Crystal	Space group	System	Functional	Remark	Result
monoclinic ZrO₂	-	Ca_Zr-Ga_Zr associate	DFT-r2SCAN	the host may rearrange around Ca_Zr–Ga_Zr(-1); a level of Ca_Zr–Ga_Zr may be missing	(-3/-1) transition level above the valence band 1.03 eV
Sr₃In₂P₄ (strontium indium phosphide)	Pnnm	La_Sr, site 2a at 0 0 0	DFT-HSE06	-	(0/+1) donor level above the valence band 1.32 eV; (0/+1) donor level below the conduction band 0.01 eV
Bi₃TaO₇ (bismuth tantalum oxide)	P1̄	Mn_Ta, site 1b at 0 0 0.5	r2SCAN with HSE06 band edges	further charges may be stable	(-1/+1) transition level above the valence band 0.40 eV; (-1/+1) transition level below the conduction band 3.32 eV; (-2/-1) double acceptor level above the valence band 1.95 eV; (-2/-1) double acceptor level below the conduction band 1.78 eV; (-3/-2) triple acceptor level above the valence band 2.68 eV; (-3/-2) triple acceptor level below the conduction band 1.04 eV
HgIn₄As₄Se	R3m	O_As, site 3a at 0 0 0.05	DFT-HSE06	-	(0/+1) donor level above the valence band 0.30 eV; (0/+1) donor level below the conduction band 0.00 eV
Ag2InAlSe4	I-4	Ag on In's site	DFT-HSE06	-	(-1/0) acceptor level above the valence band 0.51 eV; (-1/0) acceptor level below the conduction band 1.09 eV; (-2/-1) double acceptor level above the valence band 1.03 eV; (-2/-1) double acceptor level below the conduction band 0.58 eV
OsSbSe	P21/c	Br on Se's site	DFT-HSE06	-	(0/+1) donor level above the valence band 1.05 eV; (0/+1) donor level below the conduction band 0.74 eV; (-1/0) acceptor level above the valence band 1.19 eV; (-1/0) acceptor level below the conduction band 0.61 eV
Tm₃B₅O₁₂	Pmna	Cl_O, site 4h at 0 0.24 0.93	DD-RSH-CAM	4f levels left out	(-1/+1) transition level above the valence band 7.21 eV; (-1/+1) transition level below the conduction band 1.73 eV
MgSnO3	R3c	Al on Mg's site	r2SCAN with HSE06 band edges	-	(0/+1) donor level above the valence band 4.10 eV; (0/+1) donor level below the conduction band 0.04 eV